r²SCAN+U run on calcium indium uranium chloride CaInUCl6 (P-31c, #163) finished: energy above hull (E_hull) = 45 meV atom⁻¹, density ρ = 3.34 g/cm3
r²SCAN+U run on potassium cobalt titanium oxide KCoTiO4 (I-4, #82) finished: energy above hull (E_hull) = 125 meV atom⁻¹, density ρ = 2.90 g/cm3
r²SCAN+U+rVV10 run on cesium neptunium vanadium chloride CsNpVCl6 (P312, #149) finished: energy above hull (E_hull) = 100 meV atom⁻¹, density ρ = 3.43 g/cm3, ΔE_f with SOC = -2.061 eV atom⁻¹
r²SCAN+rVV10 run on Cs2IBr (R-3m) finished: energy above hull (E_hull) = 45 meV atom⁻¹, cohesive energy per atom = 3.01 eV atom⁻¹, density ρ = 3.81 g/cm3, ΔE_f with SOC = -1.879 eV atom⁻¹
r²SCAN+rVV10 run on NdNaSeS (R3m, #160) (remark: 4f levels left out) finished: energy above hull (E_hull) = 4 meV atom⁻¹, density ρ = 4.54 g/cm3
r2SCAN run on CePaSi2O8 (I-4m2) finished: energy above hull (E_hull) = 35 meV atom⁻¹, cohesive energy per atom = 6.99 eV atom⁻¹, density ρ = 5.96 g/cm3, ΔE_f with SOC = -3.468 eV atom⁻¹
r2SCAN run on rubidium yttrium sulfide RbYS4 (P4/nbm, #125) finished: energy above hull (E_hull) = 12 meV atom⁻¹, cohesive energy per atom = 4.21 eV atom⁻¹, density ρ = 3.44 g/cm3
r²SCAN+rVV10 run on Cs2Tl3Br5 (C2/m) finished: energy above hull (E_hull) = 53 meV atom⁻¹, cohesive energy per atom = 2.95 eV atom⁻¹, density ρ = 5.27 g/cm3, ΔE_f with SOC = -1.293 eV atom⁻¹
r²SCAN+rVV10 run on silver cadmium gallium selenide AgCd2GaSe4 (Cm, #8) finished: energy above hull (E_hull) = 50 meV atom⁻¹, cohesive energy per atom = 3.03 eV atom⁻¹, density ρ = 5.64 g/cm3 [measured: AgCd2GaSe4 (orthorhombic wurtzite superstructure): density 5.763 g/cm³ (calculated from lattice parameters)]
r2SCAN run on LiCoSe2 (P-3m1) finished: energy above hull (E_hull) = 17 meV atom⁻¹, cohesive energy per atom = 3.57 eV atom⁻¹, density ρ = 5.60 g/cm3
r²SCAN+rVV10 run on Ba6N2Te3 (R-3c, #167) finished: energy above hull (E_hull) = 0.0 meV atom⁻¹, cohesive energy per atom = 4.29 eV atom⁻¹, density ρ = 5.52 g/cm3, ΔE_f with SOC = -1.515 eV atom⁻¹
r²SCAN+rVV10 run on silver gold chloride Ag5AuCl12 (P-1, #2) finished: energy above hull (E_hull) = 20 meV atom⁻¹, cohesive energy per atom = 2.52 eV atom⁻¹, density ρ = 4.42 g/cm3, ΔE_f with SOC = -0.558 eV atom⁻¹